formula	method	cell volume (80 atoms) [Å³]
α-lithium iron(III) phosphate	r2SCAN+U	904.8